We ran B3LYP on indium fluoride (InF3) [R-3c] and found that its cell volume (hexagonal axes) is 405.8 Å³ and its number of atoms in the cell is 24. We ran r2SCAN+U on Mn2Fe5O12 [R-3] and found that its unit cell volume (hexagonal axes, Z = 3) is 566.0 Å³. We ran MACE-MPA-0 (machine-learned potential) on MgLaPd2Si [I-4m2] and found that its volume of the unit cell is 201.2 Å³, its number of formula units Z is 2 and its volume per atom is 20.12 Å³. When MnCu4ZnGaSn [P4/mmm] is calculated with MACE-MPA-0 (machine-learned potential), the unit cell volume is 115.5 Å³ and the number of formula units Z is 1. We ran DFT (PBEsol) on Pb2Mg2S3Se [Pmm2] and found that its cell volume is 232.7 Å³ and its number of formula units Z is 1. When Ga4TeSe2S [P3m1] is calculated with PBE+D3(BJ), the cell volume is 200.4 Å³ and the number of atoms in the cell is 8. We ran DFT (r2SCAN) on KSr2Cu2I2 [P-6m2] and found that its volume of the unit cell (Z = 1) is 228.5 Å³ and its volume per atom is 32.64 Å³. We ran DFT (r2SCAN) on LiBa5GaN3F5 [Pnma] and found that its unit cell volume is 1070 Å³, its number of formula units Z is 4 and its volume per atom is 17.83 Å³. When Cu3GaTe4 [I-42m] is calculated with r2SCAN+rVV10, the unit cell volume is 410.1 Å³ and the number of formula units Z is 2. When YSc4Pd5 [P4/mmm] is calculated with DFT (r2SCAN), the volume of the conventional unit cell is 185.6 Å³ and the number of formula units Z is 1. We ran r2SCAN+rVV10 on YFe4Ge2 [Pnnm] and found that its unit cell volume (14 atoms) is 208.7 Å³ and its volume per atom is 14.91 Å³. We ran MACE-MPA-0+D3(BJ) (machine-learned potential) on lutetium niobate (LuNbO4) [P2/c] and found that its unit cell volume is 141.7 Å³ and its number of formula units Z is 2. When Na2RhO2F [P-3m1] is calculated with DFT (r2SCAN), the cell volume V (6 atoms) is 66.30 Å³. When MnPt4Cd3 [Pmmm] is calculated with MACE-MPA-0 (machine-learned potential), the cell volume V is 135.2 Å³ and the number of atoms in the cell is 8. We ran DFT-LDA on RbAu5 [P6/mmm] and found that its unit cell volume (6 atoms) is 123.4 Å³ and its volume per atom is 20.57 Å³. We ran r2SCAN+rVV10 on Rb2KAt3 [P-3m1] and found that its volume of the unit cell is 300.6 Å³ and its number of atoms in the cell is 6. We ran PET-OMat-S (machine-learned potential) on FeCo5 [P-3m1] and found that its unit cell volume is 66.84 Å³, its number of atoms in the cell is 6 and its volume per atom is 11.14 Å³. We ran PET-OMAD-S (machine-learned potential) on Zn5Se2Te3 [Cm] and found that its unit-cell volume is 512.6 Å³ and its number of formula units Z is 2. We ran PET-OMat-S+D3(BJ) (machine-learned potential) on ordered HgS0.25Se0.75 [Cm] and found that its unit cell volume is 458.3 Å³, its number of atoms in the cell is 16 and its volume per atom is 28.65 Å³. We ran hybrid DFT (HSE06) on KHClI [Pm] and found that its volume of the conventional unit cell is 155.3 Å³ and its number of atoms in the cell is 4. When Ti3Co2Si3 [Cmcm] is calculated with DFT (r2SCAN), the unit cell volume is 429.4 Å³, the number of formula units Z is 4 and the volume per atom is 13.42 Å³. When BaSrHfZrO6 [Cm] is calculated with DFT-LDA, the cell volume is 274.5 Å³ and the number of atoms in the cell is 20. We ran hybrid DFT (HSE06) on AlGa3GeSb2Te [Cm] and found that its unit cell volume is 447.3 Å³ and its number of formula units Z is 2. When Fe4Co3NiAl8 [Pm-3m] is calculated with PET-OMat-S (machine-learned potential), the unit cell volume (16 atoms) is 187.0 Å³. We ran DFT (r2SCAN) on AlIn3N2PAs [Cm] and found that its cell volume is 312.0 Å³ and its number of formula units Z is 2. When 2H-tungsten diselenide is calculated with r2SCANh, the unit cell volume (6 atoms) is 129.7 Å³. When sodium iron phosphate (NaFePO4) [Cmcm] is calculated with DFT (PBE), the volume of the unit cell (Z = 4) is 323.1 Å³. We ran hybrid DFT (HSE06) on CaB2GeO6 [R-3] and found that its cell volume (hexagonal axes) is 301.5 Å³ and its number of formula units Z is 3. We ran DFT (r2SCAN) on BaBi3O4Te2 [Amm2] and found that its volume of the conventional unit cell is 458.2 Å³ and its number of formula units Z is 2. When La2Au3AgAl4 [P-4m2] is calculated with DFT (r2SCAN), the unit cell volume (10 atoms) is 208.8 Å³. We ran DFT (PBEsol) on Ba2TiSnO6 [Amm2] and found that its volume of the unit cell is 268.8 Å³ and its number of formula units Z is 2. When CdZn2O3 [P3m1] is calculated with DFT (PBE), the unit cell volume is 82.93 Å³ and the number of atoms in the cell is 6.